First-principles data

Formula, Space group, Method, Result
tetragonal Nb2In, I4/mmm, GGA-PBEsol, volume of the unit cell (6 atoms) 113.1 Å³
monoclinic Si8C5Ge3, Cm, GGA-PBEsol, volume of the unit cell (Z = 2) 434.4 Å³